Computed values

r2SCAN+U gives Sr2FeO3 in Immm a total magnetic moment per formula unit of 0.00 μB.
r²SCAN predicts that YbS2 in P-1 has a total magnetic moment per formula unit of 0.5 μB.